Simulation summary

| Compound | Space group | Method | CIELAB lightness | a* value | CIELAB yellow-blue coordinate b* | CIELAB chroma C* |
|---|---|---|---|---|---|---|
| La4Bi2SbN2 | C2/m | r2SCAN+rVV10 | 71 | -1 | 6 | 6 |
| LaRuAl3 intermetallic | P63/mmc, No. 194 | DFT-r2SCAN | 75 | -1 | 2 | 3 |
| scandium zirconium aluminum oxide (Sc2ZrAlO) | P4/mmm, No. 123 | DFT-r2SCAN | 80 | -1 | 2 | 3 |
| Cu2PdGa intermetallic | P4/mmm, No. 123 | DFT-r2SCAN | 80 | 1 | 0.00 | 1 |
| lanthanum platinum silicide (La3Pt3Si7) | Amm2, No. 38 | DFT-r2SCAN | 77 | 0.00 | 2 | 2 |
| zirconium nickel germanide (Zr3NiGe3) | C2/m, No. 12 | DFT-r2SCAN | 75 | 1 | 3 | 3 |
| YInGe2 | P4/mmm | DFT-r2SCAN | 86 | 3 | 3 | 4 |
| Au2SnBi intermetallic | Pm, No. 6 | DFT-r2SCAN | 89 | 2 | 2 | 3 |
| Y2Au3Zn2 intermetallic | Cmcm, No. 63 | DFT-r2SCAN | 83 | 4 | 9 | 9 |
| thorium iridium silicide (ThIrSi3) | I4mm, No. 107 | DFT-r2SCAN | 77 | -1 | 2 | 2 |
| As3 Ge1 Sc8 Te4 | R-3m, No. 166 | DFT-r2SCAN | 66 | 2 | 1 | 2 |
| Ba4Mg intermetallic | I4/mmm, No. 139 | DFT-r2SCAN | 76 | 2 | 5 | 6 |
| ZrTiAg4 intermetallic | P4/mmm, No. 123 | DFT-r2SCAN | 78 | -1 | 9 | 9 |
| BaCuSn2S4 | Cmcm | DFT-r2SCAN | 62 | -1 | -11 | 11 |
| zirconium zinc boride (Zr6Zn23B) | Fm-3m, No. 225 | DFT-r2SCAN | 79 | 1 | 5 | 5 |
| Ge2 Sb1 Sc6 Te3 | C2/m, No. 12 | DFT-r2SCAN | 69 | 3 | 0.00 | 3 |
| Y2TiPt3Al4 intermetallic | P-4m2, No. 115 | DFT-r2SCAN | 80 | -1 | 10 | 10 |
| LaZn2Al2 intermetallic | P4/nmm, No. 129 | DFT-r2SCAN | 81 | 1 | 0.00 | 1 |
| FePt3 intermetallic | I4/mmm, No. 139 | DFT-r2SCAN | 85 | 1 | 0.00 | 1 |
| TaAgAu2 intermetallic | R3m, No. 160 | DFT-r2SCAN | 87 | 0.00 | 12 | 12 |
| SrAuZn2Al intermetallic | Imm2, No. 44 | DFT-r2SCAN | 86 | -2 | 7 | 7 |
| Pd5Au4In | P4/mmm | DFT-r2SCAN | 82 | 1 | 6 | 7 |
| YOsB2 | Pnma | DFT-r2SCAN | 75 | -2 | 4 | 4 |
| barium strontium arsenide (BaSr2As6) | Cmmm, No. 65 | r2SCAN+rVV10 | 67 | 1 | 0.00 | 1 |
| NiAuSn2 intermetallic | P-3m1, No. 164 | DFT-r2SCAN | 81 | 2 | -1 | 2 |
| Sr2Cu4AlSi | P-3m1 | DFT-r2SCAN | 82 | -3 | 15 | 16 |
| Nb5Al3B | P63/mcm | DFT-r2SCAN | 80 | 0.00 | 5 | 5 |
| tungsten molybdenum silicide (WMoSi4) | C2/m, No. 12 | DFT-r2SCAN | 74 | 0.00 | -6 | 6 |
| Sr3Au3Zn2 intermetallic | Cmcm, No. 63 | DFT-r2SCAN | 82 | 0.00 | 2 | 2 |
| Au2GaBi intermetallic | C2/m, No. 12 | DFT-r2SCAN | 91 | -1 | 1 | 2 |
| SrYPd4In2 intermetallic | P-6m2, No. 187 | DFT-r2SCAN | 75 | 7 | 9 | 11 |
| HgSnBi2 intermetallic | R-3m, No. 166 | r2SCAN+rVV10 | 95 | 0.00 | 0.00 | 0.00 |